Computed values

When AlFePt₂ [No. 47] is calculated with DFT-r2SCAN, the net magnetic moment is 0.00 μB per atom. When ZnAu₂IrSc₄ [No. 166] is calculated with DFT-r2SCAN, the states at the Fermi level per eV per atom of its element (Sc 3d) is 0.73, the states at the Fermi level per eV per atom of its element (Ir 5d) is 0.27, the states at the Fermi level per eV per atom of its element (Au 5d) is 0.12 and the states at the Fermi level per eV per atom of its element (Zn 3d) is 0.012. When ZnFeMn₂ [No. 123] is calculated with vdW-DF-cx, the density of states within about 0.2 eV of the Fermi level is 0.817 states/eV per atom, the mean Fermi velocity is 2.551 10⁵ m/s, the spin polarisation near the Fermi level is 31.08 % and the largest spin moment on one atom is 2.227 μB. When Mn on the Ga site (MnGa) in GaCd₂AgS₄ [No. 31] is calculated with DFT-HSE06, the transition level above valence band (+1/0) is 0.05 eV, the transition level below conduction band (+1/0) is 2.17 eV, the transition level above valence band (0/-1) is 0.67 eV and the transition level below conduction band (0/-1) is 1.55 eV. When MnTe [F-43m] is calculated with PBEsol+SOC, the density of states within about 0.2 eV of the Fermi level is 0.618 states/eV per atom, the largest spin moment on one atom is 4.251 μB and the largest orbital moment on one atom, in size is 0.031 μB. When MnTe (NiAs type, P63/mmc) is measured, the ordered moment is 5 μB (for Mn). When LiP₅ [No. 33] is calculated with DFT-r2SCAN, the bulk over shear modulus is 1.50, the longitudinal sound speed is 5.69 km/s, the transverse sound speed is 3.38 km/s, the mean sound speed is 3.74 km/s, the Debye temperature is 416 K and the minimum lattice thermal conductivity is 0.96 W/(m K). When a statistically disordered mixed crystal of Bi₀.₄₆₇Sb₁.₅₃₃Te₃ [No. 166] is calculated with r2SCAN+rVV10, the volume is 33.3 Å³ per atom. We ran r2SCAN+rVV10 on amorphous Bi63Al24Zn13 oxide (remark: a learned potential made the glass) and found that its density is 7.325 g/cm³, its Young's modulus is 59.9 GPa, its mean coordination of the cations is 4.71, its mean bond length is 2.137 Å and its formation energy is -1.78 eV/atom. When Pd2Ag5Au5 [C2/m] is calculated with DFT-r2SCAN, the absorption of a small sphere in water (400 to 700 nm) is 27 μm²/μm³ and the absorption of a small sphere in water (700 to 1350 nm) is 3.6 μm²/μm³. We ran DFT-r2SCAN on YFeScCrN4 [C2/m] and found that its largest atomic moment is 3.25 μB, its magnetisation is 0.00 T and its lead of parallel spins over the best other order is -182 meV per magnetic atom. We ran DFT-r2SCAN on IrGaSr₃O₇ [No. 8] and found that its net magnetic moment is 0.17 μB per atom. When scheelite-type ReKO₄ is calculated with DFT-r2SCAN, the energy above hull is 0.0 meV/atom, the cohesive energy is 5.35 eV/atom, the density is 4.73 g/cm³ and the formation energy with spin-orbit coupling is -2.043 eV/atom. As measured, ReKO4 (I41/a) has a density of 4.68 g/cm³ (tetragonal) and a formation enthalpy of -264.02 kcal/mol, or -1.9082 eV/atom (298 K). When ReBa₂RbO₆ [No. 14] is calculated with DFT-r2SCAN, the field gradient Vzz (Rb) is -4.59 ×10²¹ V/m², the field gradient's asymmetry (Rb) is 0.75, the quadrupole coupling size (Rb) is 14.8 MHz, the highest NQR line (Rb) is 8.08 MHz, the field gradient Vzz (Ba) is -9.09 ×10²¹ V/m² and the field gradient's asymmetry (Ba) is 0.76. When the (112̄0) facet of NiAs-type CoSb (3.8 Å film) is calculated with DFT-r2SCAN, the mean distance to the nearest neighbour is 2.508 Å, the distance between the film's outermost nuclei is 2.724 Å and the shortest distance between two atoms is 2.508 Å. We ran r2SCAN+rVV10 on ThCaCs₂Te₄ [No. 10] and found that its hole mass (along b) is 0.67 m_e, its hole mass (at 8° from the normal to the bc plane) is 1.0 m_e and its hole mass (at 8° from c) is 2.6 m_e. When holes in TlAs₂O₆ [No. 162] is calculated with HSE06 with spin–orbit coupling, the highest power factor over relaxation time (300 K) is 20 ×10¹⁰ W/(m K² s), the highest power factor over relaxation time (600 K) is 29 ×10¹⁰ W/(m K² s) and the highest power factor over relaxation time (900 K) is 29 ×10¹⁰ W/(m K² s).